Computed values

According to r2SCAN, a neutral V<sub>Ga</sub> center in Ta-Pt-Ga compound TaPt<sub>9</sub>Ga<sub>2</sub> (space group #123) (supercell size: 24 atoms) has a mean density of states in a window of roughly ±0.4 eV centred on E<sub>F</sub> of 0.545 states/eV per atom.
According to HSE06, an isolated sheet of hafnium molybdenum tin selenide HfMoSn<sub>2</sub>Se<sub>8</sub> has a mean density of states in a window of roughly ±0.4 eV centred on E<sub>F</sub> of 0.237 states/eV per atom.
At the HSE06 level, a neutral V<sub>Zr</sub> center (6-fold site) in zirconium carbide Zr<sub>3</sub>C<sub>2</sub> (space group #166) (supercell size: 35 atoms) shows a mean density of states in a window of roughly ±0.4 eV centred on E<sub>F</sub> of 0.430 states/eV per atom.
According to rVV10, the platinum vanadium tin sulfide PtV<sub>2</sub>SnS<sub>8</sub> (space group #10) has a mean density of states in a window of roughly ±0.4 eV centred on E<sub>F</sub> of 0.535 states/eV per atom, a spin polarization near the Fermi level of 57.44 %, a modulus of rigidity (Hill average) of 24.45 GPa, a Hill-averaged Young's modulus of 62.35 GPa, a highest spin magnetic moment among all atomic sites of 1.121 μ_B and a Poisson's ratio ν<sub>H</sub> in the Hill approximation of 0.275.
According to HSE06, the Mg-La-Sc-In compound MgLaScIn (space group #216) has a mean density of states in a window of roughly ±0.4 eV centred on E<sub>F</sub> of 0.571 states/eV per atom.
According to PBEsol, the zirconium indium nitride Zr<sub>3</sub>InN<sub>2</sub> (space group #194) has a mean density of states in a window of roughly ±0.4 eV centred on E<sub>F</sub> of 0.481 states/eV per atom.
At the vdW-DF level, Ge<sub>5</sub>Sb<sub>3</sub> (space group #221) shows a mean density of states in a window of roughly ±0.4 eV centred on E<sub>F</sub> of 0.597 states/eV per atom.
At the SOGGA level, SrRuRhP2 (space group I-4m2) shows a mean density of states in a window of roughly ±0.4 eV centred on E<sub>F</sub> of 0.354 states/eV per atom.
At the HSE06 level, the Sc-Ti-Hf-Pd compound ScTiHf<sub>2</sub>Pd<sub>12</sub> (space group #139) shows a mean density of states in a window of roughly ±0.4 eV centred on E<sub>F</sub> of 0.088 states/eV per atom.
According to PBEsol, an As<sub>Sn</sub> center in Pd-Sn compound Pd<sub>7</sub>Sn (space group #225) (sublattice concentration 1/4) has a mean density of states in a window of roughly ±0.4 eV centred on E<sub>F</sub> of 1.127 states/eV per atom.
At the MS1 level, the yttrium gallium selenide Y<sub>2</sub>Ga<sub>2</sub>Se (space group #12) shows a mean density of states in a window of roughly ±0.4 eV centred on E<sub>F</sub> of 0.237 states/eV per atom.
At the PBEsol level, Zr<sub>5</sub>SeS<sub>3</sub> (space group #8) shows a mean density of states in a window of roughly ±0.4 eV centred on E<sub>F</sub> of 0.655 states/eV per atom and a ΔH<sub>mix</sub> relative to Zr<sub>5</sub>Se<sub>4</sub> (I4/m) and Zr<sub>5</sub>S<sub>4</sub> (I4/m) of 1.327 meV per atom.
According to r²SCAN+SOC, AuCu2Ag (space group P4/mmm) has a mean density of states in a window of roughly ±0.4 eV centred on E<sub>F</sub> of 0.276 states/eV per atom.
According to rVV10, a neutral V<sub>Hf</sub> center in hafnium zirconium niobium sulfide Hf<sub>2</sub>Zr<sub>2</sub>NbS<sub>10</sub> (space group #164) (supercell size: 45 atoms) (remark: doubtful: the cells may differ in a second way, such as a distortion that only some of them made, so their differences needn't come from the stated change) has a mean density of states in a window of roughly ±0.4 eV centred on E<sub>F</sub> of 0.178 states/eV per atom.
At the r²SCAN+D3(BJ) level, C<sub>2</sub>CuN<sub>2</sub>Se<sub>2</sub> (space group #14) (in the C<sub>2</sub>HgN<sub>2</sub>Se<sub>2</sub> lattice) shows a mean density of states in a window of roughly ±0.4 eV centred on E<sub>F</sub> of 0.307 states/eV per atom, a spin polarization near the Fermi level of -45.07 % and a highest spin magnetic moment among all atomic sites of 0.332 μ_B.
According to HSE06, the Sc-Pd-Au compound Sc<sub>2</sub>PdAu<sub>3</sub> (space group #99) has a mean density of states in a window of roughly ±0.4 eV centred on E<sub>F</sub> of 0.364 states/eV per atom.
According to r2SCAN, ScTiRh4Ge4 (space group Cmmm) has a mean density of states in a window of roughly ±0.4 eV centred on E<sub>F</sub> of 0.551 states/eV per atom, a highest Γ-point phonon frequency of the simulation cell of 333.3 cm^-1 and a ΔH<sub>mix</sub> relative to ScRh<sub>2</sub>Ge<sub>2</sub> (I4/mmm) and TiRh<sub>2</sub>Ge<sub>2</sub> (I4/mmm) of 2.009 meV per atom.
At the r²SCAN+D3(BJ) level, the zirconium molybdenum sulfide ZrMo<sub>3</sub>S<sub>8</sub> (space group #44) (under biaxial strain of +2% in the (010) plane) (remark: doubtful: the average over energy may be far from the value at the Fermi level itself, and can even change the other way) shows a mean density of states in a window of roughly ±0.4 eV centred on E<sub>F</sub> of 0.284 states/eV per atom.
According to r2SCAN, a neutral C<sub>Se</sub> center in Y<sub>8</sub>CTe<sub>4</sub>Se<sub>3</sub> (space group #166) (supercell size: 32 atoms) has a mean density of states in a window of roughly ±0.4 eV centred on E<sub>F</sub> of 0.335 states/eV per atom.
At the WC level, NbCo6Ag5 (space group Cmmm) shows a mean density of states in a window of roughly ±0.4 eV centred on E<sub>F</sub> of 1.227 states/eV per atom, a spin polarization near the Fermi level of -67.75 % and a highest spin magnetic moment among all atomic sites of 1.331 μ_B.
According to rev-vdW-DF2, TiSn3S7Te (space group P3m1) (+2.4% uniaxial strain along [11-20]) (remark: doubtful: the average over energy may be far from the value at the Fermi level itself, and can even change the other way) has a mean density of states in a window of roughly ±0.4 eV centred on E<sub>F</sub> of 0.347 states/eV per atom.
According to r2SCAN, the Mg-Cu-Bi compound MgCu<sub>4</sub>Bi (space group #216) has a mean density of states in a window of roughly ±0.4 eV centred on E<sub>F</sub> of 0.294 states/eV per atom.
At the vdW-DF-cx level, CsCl-type VRu shows a mean density of states in a window of roughly ±0.4 eV centred on E<sub>F</sub> of 1.686 states/eV per atom.
At the HSEsol level, BaSr4Ca8 (space group C2/m) shows a mean density of states in a window of roughly ±0.4 eV centred on E<sub>F</sub> of 0.939 states/eV per atom.
According to r²SCAN+SOC, AuIn (space group Pnma) has a mean density of states in a window of roughly ±0.4 eV centred on E<sub>F</sub> of 0.301 states/eV per atom.
According to MS0, a Re<sub>W</sub> center (site 5 of 5) in W-Mo-Ir-Cu compound W<sub>5</sub>MoIr<sub>5</sub>Cu (space group #6) (sublattice concentration 1/10) has a mean density of states in a window of roughly ±0.4 eV centred on E<sub>F</sub> of 0.554 states/eV per atom.
At the GAM level, an Al<sub>Ge</sub> center (next to 1 Si and 3 Sn) in Sn<sub>7</sub>Ge<sub>2</sub>Si<sub>5</sub> (space group #160) (sublattice concentration 1/6) shows a mean density of states in a window of roughly ±0.4 eV centred on E<sub>F</sub> of 0.109 states/eV per atom.
According to r2SCAN, an Al<sub>Ge</sub> center in nickel germanide Ni<sub>5</sub>Ge<sub>3</sub> (space group #193) (sublattice concentration 1/12) has a mean density of states in a window of roughly ±0.4 eV centred on E<sub>F</sub> of 0.393 states/eV per atom.
According to r2SCAN, a neutral S<sub>P</sub> center in CuPS (space group #62) (supercell size: 24 atoms) has a mean density of states in a window of roughly ±0.4 eV centred on E<sub>F</sub> of 0.102 states/eV per atom.
According to r2SCAN, a neutral V<sub>Y</sub> center (next to 1 P, 2 Sb and 3 Te) in Y<sub>8</sub>Sb<sub>3</sub>PTe<sub>4</sub> (space group #166) (supercell size: 32 atoms) has a mean density of states in a window of roughly ±0.4 eV centred on E<sub>F</sub> of 0.319 states/eV per atom.
According to PBEsol, MnGa<sub>2</sub>SbO<sub>8</sub> (space group #65) (pressurized to 15 GPa) has a mean density of states in a window of roughly ±0.4 eV centred on E<sub>F</sub> of 0.216 states/eV per atom, a spin polarization near the Fermi level of 80.08 % and a highest spin magnetic moment among all atomic sites of 1.852 μ_B.
At the PBEsol level, the platinum indium silicide Pt<sub>6</sub>In<sub>8</sub>Si (space group #148) shows a mean density of states in a window of roughly ±0.4 eV centred on E<sub>F</sub> of 0.256 states/eV per atom, a modulus of rigidity (Hill average) of 45.32 GPa, a Hill-averaged Young's modulus of 121.9 GPa, a single-crystal elastic constant C11 of 180.0 GPa, a single-crystal elastic constant C12 of 109.4 GPa and a single-crystal elastic constant C13 of 99.49 GPa.